{"formula": "NpN2", "sg": "Fm-3m", "case": "(331) surface", "xc": "r2SCAN meta-GGA", "surface energy [J/m²]": 1.22}
{"formula": "SrAs2O6", "sg": "P-31m", "xc": "r2SCAN meta-GGA", "strongest infrared line [cm-1]": 521, "strongest infrared line's intensity [km/mol]": 2768, "total infrared intensity [km/mol]": 5704, "highest polar longitudinal frequency [cm-1]": 779}
{"formula": "Ti3O3N2", "sg": "Cmcm", "case": "Cl(O), site 8f at 0 0.04 0.12, in equilibrium with the phases into which the crystal would decompose", "xc": "r2SCAN with HSE06 band edges", "remark": "further charges may be stable", "formation energy with Fermi level in mid gap [eV]": 1.20}
{"formula": "La4AuAl", "sg": "P2_1/m", "xc": "r2SCAN meta-GGA", "states at Fermi level with spin-orbit coupling [per eV per atom]": 1.03}
{"formula": "CdAsP", "sg": "I212121", "xc": "r2SCAN meta-GGA", "energy of formation [eV per atom]": -0.15}
{"formula": "RhPt3Bi4", "sg": "P2/m", "xc": "r2SCAN meta-GGA", "states at the Fermi level [per eV per atom]": 0.44}
{"formula": "Rb3Sr2CaCl9", "sg": "P-3m1", "xc": "r2SCAN+rVV10", "nearest neighbours (Ca–Cl) [Å]": 2.67, "nearest neighbours (Sr–Cl) [Å]": 2.79, "nearest neighbours (Rb–Cl) [Å]": 3.83}
{"formula": "SnMnS3", "sg": "P2_1/m", "xc": "DFT (PBEsol)", "volume [Å³ per atom]": 20.4}
{"formula": "AlWO4", "sg": "C2/m", "xc": "an independent-particle absorption spectrum (r2SCAN, shifted to G0W0's gap)", "calculated height of the onset of absorption above the band gap [eV]": 0.10, "birefringence at 589 nm": 0.477, "refractive index at 589 nm": 2.35}
{"formula": "A15 W", "case": "-0.5% uniaxial strain along [110]", "xc": "HSE06 hybrid DFT", "calculated band gap [eV]": 0.00, "experiment": "unstrained W (β, Pm-3n): band gap 0 eV (a metal, no gap)"}
{"formula": "Zr2ON2", "sg": "P1", "xc": "r2SCAN meta-GGA", "energy above hull [meV/atom]": 0.0, "cohesive energy [eV/atom]": 7.16, "density [g/cm³]": 5.76}
{"formula": "CaY2Te4", "sg": "P2/m", "xc": "the RPA on the volume (on r2SCAN's orbitals)", "volume by the RPA [Å³ per atom]": 34.01}
{"formula": "Ca3NiMnO6", "sg": "R-3c", "case": "at 300 K", "xc": "r2SCAN+U", "lattice thermal conductivity [W/(m K)]": 4.8, "isotopically pure lattice thermal conductivity [W/(m K)]": 4.8, "lattice thermal conductivity in 100 nm grains [W/(m K)]": 3.7, "lattice thermal diffusivity [mm²/s]": 1.7, "isochoric heat capacity [MJ/(m³ K)]": 2.87, "heat capacity weighted anharmonic linewidth percent of frequency": 2.5}
{"formula": "norsethite BaMg(CO3)2", "sg": "R-3m", "case": "hole-type charge carriers", "xc": "HSE06 with spin–orbit coupling", "highest power factor over relaxation time (300 K) [×10¹⁰ W/(m K² s)]": 8.0, "highest power factor over relaxation time (600 K) [×10¹⁰ W/(m K² s)]": 20, "highest power factor over relaxation time (900 K) [×10¹⁰ W/(m K² s)]": 33}
{"formula": "BaZrN2", "sg": "P4/nmm", "case": "at 300 K", "xc": "r2SCAN meta-GGA", "cubic forces at classical thermal displacements percent of harmonic": 14, "four phonon percent of heat carrying phonons scattering": 12, "tunnelling percent of conductivity": 4}
{"formula": "MgCuAs", "sg": "P3m1", "case": "(11-20) surface, 4.1 Å film", "xc": "HSE12s", "surface ionization energy [eV]": 5.09}